B3LYP gives Zr5Pb3 (P63/mcm) a unit cell volume of 387.4 Å³, a number of atoms in the cell of 16 and a volume per atom of 24.21 Å³.